{"formula": "YInSn2Br8 (yttrium indium tin bromide)", "sg": "P2/m, No. 10", "xc": "r2SCAN+rVV10", "average Bader volume per Y atom [Å^3]": 15.0, "average Bader volume per In atom [Å^3]": 29.7, "average Bader volume per Sn atom [Å^3]": 24.3, "average Bader volume per Br atom [Å^3]": 40.0}
{"formula": "MoMnRhGe (molybdenum manganese rhodium germanide)", "sg": "F-43m, No. 216", "xc": "r2SCAN", "per-atom electron population of the occupied Mo(4d) states": 5.5, "EF-referenced center of mass of the occupied Mo 4d partial DOS [eV]": -2.57, "per-atom electron population of the occupied Mn(3d) states": 5.6, "EF-referenced center of mass of the occupied Mn 3d partial DOS [eV]": -2.78, "per-atom electron population of the occupied Rh(4d) states": 8.4, "EF-referenced center of mass of the occupied Rh 4d partial DOS [eV]": -3.19}
{"formula": "Pd8GaAl2", "sg": "Immm", "xc": "r2SCAN", "per-atom electron population of the occupied Pd(4d) states": 9.4, "EF-referenced center of mass of the occupied Pd 4d partial DOS [eV]": -2.87, "per-atom electron population of the occupied Ga(4s) states": 1.2, "EF-referenced center of mass of the occupied Ga 4s partial DOS [eV]": -6.94, "per-atom electron population of the occupied Ga(4p) states": 2.0, "EF-referenced center of mass of the occupied Ga 4p partial DOS [eV]": -3.93}
{"formula": "BAs(110)/Ag2BaGeS4(001) interface, coincidence cell 2", "xc": "r2SCAN+rVV10 with HSE06 band edges", "valence band lineup (BAs measured from Ag2BaGeS4) [eV]": 1.14, "conduction band lineup (BAs measured from Ag2BaGeS4) [eV]": 1.27}
{"formula": "TaWN (tantalum tungsten nitride)", "sg": "P4/nmm, No. 129", "case": "substitutional Nb impurity at the Ta site, sublattice concentration 1/8", "xc": "r2SCAN", "DOS near EF (about ±0.4 eV) [states/eV per atom]": 0.251}
{"formula": "CsMnP", "sg": "P4/nmm", "xc": "r2SCAN+rVV10", "mean Bader effective charge QB of Cs [e]": 0.67, "mean Bader effective charge QB of Mn [e]": 0.87, "mean Bader effective charge QB of P [e]": -1.53}
{"formula": "ordered YTa0.5Nb0.5Sn", "sg": "P-4m2, No. 115", "xc": "r2SCAN+SOC", "average volume per atom [A^3/atom]": 23.9}
{"formula": "Sr-Ca-La compound Sr4Ca5La", "sg": "P4/mmm, No. 123", "xc": "r2SCAN", "lanthanum electric field gradient (Vzz) [×10²¹ V/m²]": 2.50, "asymmetry parameter of the electric field gradient at La": 0.00, "La NQCC (absolute value) [MHz]": 12.4, "highest La NQR frequency [MHz]": 2.67}
{"formula": "Pt4AgB (platinum silver boride)", "sg": "C2/c, No. 15", "xc": "r2SCAN", "average Bader volume per Pt atom [Å^3]": 16.8, "average Bader volume per Ag atom [Å^3]": 15.0, "average Bader volume per B atom [Å^3]": 5.0}
{"formula": "K3Dy2YO6 (potassium dysprosium yttrium oxide)", "sg": "C2/m, No. 12", "xc": "r2SCAN", "E_form [eV atom⁻¹]": -3.03}
{"formula": "TiNbZn2", "sg": "P4/mmm", "case": "+1% uniaxial strain along [100]", "xc": "HSE12", "calculated VBM–CBM gap [eV]": 0.00}
{"formula": "La-Mg-Pd compound LaMg4Pd2", "sg": "P4_2/mnm, No. 136", "xc": "r2SCAN", "ħω_p [eV]": 4.01, "rms band velocity at the Fermi level [×10⁵ m/s]": 4.95, "figure of merit ρ0λ [×10⁻¹⁶ Ω m²]": 16.4, "minimum plasma energy ħω_p [eV]": 3.52, "largest intraband plasma frequency [eV]": 4.84, "resistivity scaling figure of merit ρλ for the best axis [×10⁻¹⁶ Ω m²]": 11.7}
{"formula": "Ca4PNSe", "sg": "Cmcm, No. 63", "xc": "r2SCAN", "mean Bader effective charge QB of Ca [e]": 1.43, "mean Bader effective charge QB of P [e]": -2.13, "mean Bader effective charge QB of N [e]": -2.01, "mean Bader effective charge QB of Se [e]": -1.58}
{"formula": "Mg2Ga2Se2S3", "sg": "P-3m1, No. 164", "xc": "r2SCAN+rVV10", "E_form [eV atom⁻¹]": -1.18}
{"formula": "CsTa8Ru4S2", "sg": "Cmcm", "xc": "r2SCAN+rVV10", "exfoliation energy normalised by in-plane area [meV/Å^2]": 19.7}
{"formula": "Na2SnF6 (sodium tin fluoride)", "sg": "P-31m, No. 162", "xc": "AM05", "mean electronic dielectric constant ε∞": 2.007, "orientationally averaged refractive index in the long-wavelength limit": 1.417, "optical anisotropy Δn (ne − no)": 0.004}